* anti-Ruddlesden-Popper Ca$_4$Sb$_2$O: r2SCAN with spin–orbit coupling valence-band split-off energy 0.56 eV, VB spin splitting 0.00 meV, VB spin-splitting coefficient α 0.00 eV Å, conduction band spin-splitting energy 0.00 meV, conduction-band spin-splitting constant α 0.00 eV Å
* tetragonal ZrO$_2$(101)/hexagonal MoTe$_2$(0001): r2SCAN+rVV10 separation work 0.479 J/m², shortest nearest-neighbour distance across the interface 3.30 Å, interface dipole potential 0.502 eV
* SrAuP (100) (Immm, No. 71), film thickness 8.6 Å: HSE06 hybrid DFT (remark: doubtful: it includes the strain energy of another functional's geometry) specific surface energy 0.88 J/m²
* Sr$_5$Ga$_6$O$_{14}$ (P2$_1$/c, No. 14), oxygen-site vacancy, 4e site (0.1, 0.18, 0.84): HSE06 hybrid DFT (remark: further charges may be stable) (+2/0) charge transition level above the VBM 2.77 eV, (+2/0) charge transition level below the CBM 1.99 eV